DFT results

AgZnGaSe3 [Cc]
functional: DFT-r2SCAN
unit-cell volume (Z = 4): 579.8 Å³

Sc4ZrO2N4 [C2/m]
functional: DFT-r2SCAN
unit-cell volume: 272.6 Å³
number of formula units Z: 2

Al [Fm$\bar{3}$m]
functional: DFT-PBEsol
unit-cell volume: 65.04 Å³
number of atoms in the cell: 4
volume per atom: 16.26 Å³

rock-salt HgO [Fm-3m]
functional: MS1
unit-cell volume (8 atoms): 117.2 Å³
volume per atom: 14.65 Å³

Ag3PTe4 [Pmn21]
functional: PET-OMat-S (machine-learned potential)
unit-cell volume: 499.2 Å³
number of formula units Z: 2
volume per atom: 31.20 Å³

In$_{3}$AlN$_{2}$As$_{2}$ [Pmm2]
functional: DFT-PBEsol
unit-cell volume: 156.0 Å³
number of formula units Z: 1

intermetallic Sc$_{2}$MnNi$_{2}$ [Immm]
functional: DFT-r2SCAN
remark: not the ground state
unit-cell volume (10 atoms): 161.8 Å³
volume per atom: 16.18 Å³

Ti2Sn3S4Se6 [P3m1]
functional: rev-vdW-DF2
unit-cell volume: 357.2 Å³
number of formula units Z: 1
volume per atom: 23.81 Å³

GeSi$_{3}$ [C2/m]
functional: DFT-HSE06
unit-cell volume (16 atoms): 331.8 Å³

Ge$_{6}$O [P$\bar{3}$1m]
functional: PET-OMat-S (machine-learned potential)
unit-cell volume (7 atoms): 125.1 Å³

KLi$_{3}$SiO$_{4}$ [I4/m]
functional: DFT-r2SCAN
unit-cell volume: 780.5 Å³
number of atoms in the cell: 72

Hf2TaNb5S12 [P1]
functional: DFT-HSE06
unit-cell volume: 422.6 Å³
number of atoms in the cell: 20